DFT results

SnPbCs (space group #82)
functional: r2SCAN meta-GGA
volumetric mass density: 5.27 g cm⁻³
energy relative to competing phases: 37 meV per atom
cohesive energy: 2.55 eV/atom

KNaMn2O4 (space group P21/m)
functional: r2SCAN+U+rVV10
volumetric mass density: 3.96 g cm⁻³

CuN3 (space group I41/amd)
functional: r2SCAN meta-GGA
volumetric mass density: 3.48 g cm⁻³
energy relative to competing phases: 615 meV per atom
cohesive energy: 3.96 eV/atom
experimental value: CuN3 (I41/a): density 3.26 g/cm³ (293 K)

ZnSc₃N (space group #221)
functional: r2SCAN meta-GGA
volumetric mass density: 4.21 g cm⁻³
cohesive energy: 4.77 eV/atom
electronic DOS g(EF): 0.23 per eV per atom

KMgAlF6 (space group Imma)
functional: DFT (PBE)
volumetric mass density: 2.65 g cm⁻³
energy relative to competing phases: -3 meV per atom
cohesive energy: 4.83 eV/atom

CoNi3 (space group Pnma)
functional: r2SCAN meta-GGA
volumetric mass density: 9.23 g cm⁻³
energy relative to competing phases: 26 meV per atom
cohesive energy: 4.66 eV/atom
electronic DOS g(EF): 1.01 per eV per atom

rorisite (calcium fluorochloride) (space group #129)
functional: r2SCAN+rVV10
volumetric mass density: 3.12 g cm⁻³
energy relative to competing phases: -44 meV per atom
cohesive energy: 5.05 eV/atom

hexagonal MnNiGe (space group P63/mmc)
functional: r2SCAN+rVV10
volumetric mass density: 8.03 g cm⁻³
cohesive energy: 4.46 eV/atom
electronic DOS g(EF): 0.47 per eV per atom

hafnia (HfO₂) (space group #62)
functional: r2SCAN meta-GGA
volumetric mass density: 8.29 g cm⁻³
energy relative to competing phases: 136 meV per atom
cohesive energy: 7.68 eV/atom
experimental value: HfO2 (phase not stated): density 10.2 g/cm³, cohesive energy 7.815 eV per atom (heats of formation)

ordered Hg₀.₆Zn₀.₄Te (space group #44)
functional: r2SCAN+rVV10
volumetric mass density: 7.14 g cm⁻³
energy relative to competing phases: 8 meV per atom
cohesive energy: 2.11 eV/atom

HgCs₂O₂ (space group #139)
functional: r2SCAN meta-GGA
remark: doubtful
volumetric mass density: 5.786 g cm⁻³

potassium triborate (KB₃O₅) (space group #8)
functional: r2SCAN+rVV10
volumetric mass density: 2.03 g cm⁻³
energy relative to competing phases: 39 meV per atom
cohesive energy: 6.37 eV/atom

GaNaTe₂ (space group #122)
functional: r2SCAN+rVV10
volumetric mass density: 4.39 g cm⁻³
cohesive energy: 2.98 eV/atom

GaNaRb₂P₂ (space group #72)
functional: r2SCAN+rVV10
volumetric mass density: 3.39 g cm⁻³
cohesive energy: 2.75 eV/atom

IrMgLiH₆ (space group #216)
functional: r2SCAN meta-GGA
volumetric mass density: 5.29 g cm⁻³
energy relative to competing phases: -34 meV per atom
cohesive energy: 3.20 eV/atom

Sn₃Ni₈Mn₃Mg₂ (space group #221)
functional: r2SCAN meta-GGA
volumetric mass density: 7.96 g cm⁻³
energy relative to competing phases: 47 meV per atom
cohesive energy: 3.98 eV/atom
electronic DOS g(EF): 0.63 per eV per atom